trigonal Sr3Nb6F20 (P-3c1)
functional: DFT-r2SCAN
unit cell volume: 925.7 Å³
number of atoms in the cell: 58
volume per atom: 15.96 Å³

orthorhombic LaPtGe2 (Cmcm)
functional: DFT-PBEsol
unit cell volume: 330.6 Å³
number of formula units Z: 4

FeCuAl2 (P4/mmm)
functional: DFT-r2SCAN
unit cell volume: 49.52 Å³
number of atoms in the cell: 4
volume per atom: 12.38 Å³

Pb2TiZrO6 (P4mm)
functional: PBEsol+U
unit cell volume: 134.2 Å³
number of atoms in the cell: 10

Mg2Hf2Pt4Sb3As (C2)
functional: DFT-r2SCAN
unit cell volume: 495.8 Å³
number of formula units Z: 2

tetragonal Zr2ZnAl (P4/mmm)
functional: DFT (LDA)
unit cell volume: 70.60 Å³
number of formula units Z: 1

tetragonal Ti3Ru2 (P4/mmm)
functional: DFT-r2SCAN
unit cell volume: 149.4 Å³
number of atoms in the cell: 10

monoclinic Bi5SbS4Te5 (Cm)
functional: r2SCAN+D3(BJ)
unit cell volume (Z = 2): 926.1 Å³